r2SCAN+rVV10 gives BH3Se (Pmc2_1) a m_e* along a of 0.26 m₀, an electron effective mass along the c axis of 0.78 m₀ and a m_e*[010] of 1.1 m₀.
r2SCAN+rVV10 predicts that C16H21NOTi (P-1) has an electron mass 14° off the [111] direction of 41 m₀.
r2SCAN+rVV10 gives BiInSe3 (R3m) an electron effective mass in the ab plane of 0.27 m₀ and an electron effective mass along the c axis of 0.37 m₀.
r2SCAN+rVV10 gives MgCdSe2 (Pmn2_1) a m_e*[010] of 0.13 m₀, a m_e* along a of 0.17 m₀ and an electron effective mass along the c axis of 0.18 m₀.